Computed values

compound; space group; functional; result
TaInCa₂O₆; R3; Boltzmann equation in the hybrid HSE06; "share of the lattice thermal conductivity that is tunnelling between modes at 300 K by the Boltzmann equation in HSE06 6.23 %; ratio of the best direction's lattice thermal conductivity to the worst's at 300 K by the Boltzmann equation in HSE06 1.22; lattice thermal conductivity in its worst direction at 300 K by the Boltzmann equation in HSE06 5.46 W/(m K); mean width of the phonons, as a share of their frequency, at 300 K by the Boltzmann equation in HSE06 2.38 %; mean lattice thermal conductivity in HSE06 at 300 K 6.26 W/(m K)"
SnAl₄Ga₂LiAs₇; R3m; Boltzmann equation in the hybrid HSE06; "share of the lattice thermal conductivity that is tunnelling between modes at 300 K by the Boltzmann equation in HSE06 0.71 %; ratio of the lattice thermal conductivity in HSE06 at 300 K in the best direction to that in the worst 8.2; lattice thermal conductivity in HSE06 at 300 K in the worst direction 2.77 W/(m K); mean width of the phonons, as a share of their frequency, in HSE06 at 300 K 0.7 %; mean lattice thermal conductivity at 300 K by the Boltzmann equation in HSE06 16.07 W/(m K)"
Mn₃Rb₂Te₄; Ibam; Boltzmann equation in the hybrid HSE06; "share of the lattice thermal conductivity that is tunnelling between modes at 300 K by the Boltzmann equation in HSE06 19.56 %; mean width of the phonons, as a share of their frequency, in HSE06 at 300 K 3.3 %"
orthorhombic silver aluminate; -; Boltzmann equation in the hybrid HSE06; "share of the lattice thermal conductivity that is tunnelling between modes at 300 K by the Boltzmann equation in HSE06 23.71 %; ratio of the lattice thermal conductivity in HSE06 at 300 K in the best direction to that in the worst 1.17; lattice thermal conductivity in HSE06 at 300 K in the worst direction 1.88 W/(m K); mean width of the phonons, as a share of their frequency, in HSE06 at 300 K 4.8 %; mean lattice thermal conductivity at 300 K by the Boltzmann equation in HSE06 2.08 W/(m K)"